First-principles data

Crystal & Space group & Functional & Result \\
\hline
rhombohedral BiAlO3 & R3c & r2SCAN meta-GGA & shear modulus (Hill average) 77.61 GPa; Young's modulus (Hill average) 196.4 GPa; elastic constant C11 318.3 GPa; elastic constant C12 115.8 GPa; elastic constant C13 41.99 GPa; elastic constant C33 247.7 GPa \\
C2S2Si3 & #137 & r²SCAN+D4 & lattice thermal conductivity in its best direction at 300 K by the Boltzmann equation in r2SCAN 158.67 W/(m K) \\